First-principles data

We ran r2SCAN meta-GGA on BaSi2B2O8 (space group Pnma) (at 600 K) and found that its intragranular κ_lat along the a axis (grain size 100 nm) is 1.9 W/(m·K), its b-axis lattice thermal conductivity of a single 100 nm grain is 3.0 W/(m·K) and its lattice thermal conductivity κL of an individual 100 nm crystallite along the c axis is 2.2 W/(m·K).
When BaMn₂Bi₂ (space group I4/mmm) (at 300 K) is calculated with r2SCAN+rVV10, the intragranular κ_lat along the a axis (grain size 100 nm) is 1.4 W/(m·K), the b-axis lattice thermal conductivity of a single 100 nm grain is 1.4 W/(m·K) and the lattice thermal conductivity κL of an individual 100 nm crystallite along the c axis is 0.84 W/(m·K).
When Ba4PdTi2O10 (space group Cmce) (at 300 K) is calculated with r2SCAN meta-GGA, the intragranular κ_lat along the a axis (grain size 100 nm) is 1.9 W/(m·K), the b-axis lattice thermal conductivity of a single 100 nm grain is 1.2 W/(m·K) and the lattice thermal conductivity κL of an individual 100 nm crystallite along the c axis is 1.7 W/(m·K).
When CaGa₂Te₄ (space group Cccm) (at 600 K) is calculated with r2SCAN+rVV10, the intragranular κ_lat along the a axis (grain size 100 nm) is 0.94 W/(m·K), the b-axis lattice thermal conductivity of a single 100 nm grain is 0.49 W/(m·K) and the lattice thermal conductivity κL of an individual 100 nm crystallite along the c axis is 0.48 W/(m·K).